Simulation summary

MnNi7As2Te2 (space group I4/mmm, tetragonal) by DFT-r2SCAN => Mn 3d orbital occupancy per atom 5.6, occupied Mn 3d band center relative to the Fermi level -2.72 eV, Ni 3d orbital occupancy per atom 8.9, occupied Ni 3d band center relative to the Fermi level -2.06 eV, As 4s orbital occupancy per atom 1.7, occupied As 4s band center relative to the Fermi level -11.51 eV
Ti6O11 (space group P-1, triclinic) by r²SCAN+U => Ti 3d orbital occupancy per atom 2.0, mean energy of the filled titanium 3d states measured from the valence band edge -5.49 eV, O 2p orbital occupancy per atom 4.9, mean energy of the filled oxygen 2p states measured from the valence band edge -5.35 eV